Q: What does MACE-MPA-0 (machine-learned potential) give for L12 Pt₃In ((001)-plane biaxial strain: -0.5%)?
A: The energy relative to the unstrained structure is 0.503 meV atom⁻¹ and the half-trace of the in-plane stress tensor (compression negative) is -0.975 GPa.